Crystal	Symmetry	Theory	Other spins edge below the valence band top [eV]	Other spins edge above the conduction band bottom [eV]
CuO$_{11}$V$_4$	#8	r2SCAN	0.26	0.11
Cs$_3$F$_7$Np	#8	r²SCAN+U	2.16	0.58
AmCu$_2$F$_8$Na	#97	r²SCAN+U	2.49	2.81
RbMnHP3O10	C2/c	r²SCAN+U	0.96	2.61
Cl$_2$CsF$_6$Re	#14	r2SCAN	1.99	0.76
CeGdSe$_3$	#62	r²SCAN+rVV10	0.66	0.01
Bi$_2$MnNiO$_6$	#146	r²SCAN+U	0.09	1.41
Ce$_2$PuRb$_3$Te$_6$	#12	r²SCAN+rVV10	0.37	0.55
AcK$_2$Se$_4$U	#10	r²SCAN+rVV10	2.37	0.29
C$_{20}$H$_{22}$Cl$_2$CuN$_2$O$_2$	#2	r²SCAN+rVV10	0.08	0.55
Na2NpCl5	Cmcm	r²SCAN+U	1.82	0.80
CrF$_6$In$_2$Zn	#139	r²SCAN+U	1.44	0.09
C$_3$Cr$_2$N$_6$	#167	r2SCAN	0.93	0.23
Br$_6$K$_2$Np	#162	r²SCAN+rVV10	0.66	0.60
C4H10Cl4NbS2	P21	r²SCAN+rVV10	1.96	0.39
NaYb2OsO6	Pmn21	r2SCAN	0.92	0.70